Computed values

Within r2SCAN+rVV10, the Pt(110)/1L GeSe junction (remark: the sheet didn't stay whole) is found to have an unrelaxed work of separation W_sep of 3.294 J m-2, a contact work function of 5.410 eV and a vacuum-level shift ΔE_vac upon sheet adsorption of -1.119 eV.
Within r2SCAN, Ra2ScO3Cl (P4/nmm) is found to have a number of 3d electrons per scandium atom in filled states of 1.3, a centroid of the occupied Sc 3d PDOS (E_VBM = 0) of -1.72 eV, a number of 2p electrons per oxygen atom in filled states of 5.2, a centroid of the occupied O 2p PDOS (E_VBM = 0) of -1.27 eV, a number of 3p electrons per chlorine atom in filled states of 5.8 and a centroid of the occupied Cl 3p PDOS (E_VBM = 0) of -2.71 eV.